At the time-dependent r2SCAN level, Co₈S₉Cl₆₀ (space group C2) shows a main peak of electron energy loss by TDDFT of 23.5 eV.
At the time-dependent LDA level, TcRhSi₂ (space group P2₁) shows a main peak of electron energy loss by TDDFT of 23.0 eV.
According to time-dependent r2SCAN, beta-manganese monoboride has a main peak of electron energy loss by TDDFT of 25.9 eV.
According to time-dependent LDA, Cs₂NaAlBr₆ (space group Fm3̄m) has a main peak of electron energy loss by TDDFT of 19.6 eV.
At the time-dependent LDA level, LiH₄Cl₅ (space group I4̄) shows a main peak of electron energy loss by TDDFT of 20.8 eV.
At the time-dependent r2SCAN level, MgAl2O4 spinel (space group Fd-3m) shows a main peak of electron energy loss by TDDFT of 24.9 eV.
According to time-dependent LDA, Mo₂H (space group P3̄1m) has a main peak of electron energy loss by TDDFT of 25.2 eV.
According to time-dependent LDA, HfMnB₄ (space group P6/mmm) has a main peak of electron energy loss by TDDFT of 24.0 eV.
According to time-dependent LDA, Cs₂MoBr₆ (space group I4/mmm) has a main peak of electron energy loss by TDDFT of 20.0 eV.
At the time-dependent LDA level, Cs₂LiFeCl₆ (space group Fm3̄m) shows a main peak of electron energy loss by TDDFT of 22.5 eV.
At the time-dependent LDA level, ThMoB₄ (space group Cmmm) shows a main peak of electron energy loss by TDDFT of 29.4 eV.
According to time-dependent LDA, LiOsP (space group P4/nmm) has a main peak of electron energy loss by TDDFT of 21.6 eV.